We ran revTPSS on InGa3Sb4 [P-43m] and found that its unit-cell volume is 243.0 Å³ and its number of formula units Z is 1.
We ran r²SCAN on Fe₄Co₈GaGe₃ [Pm3̄m] and found that its volume of the conventional unit cell (16 atoms) is 184.3 Å³.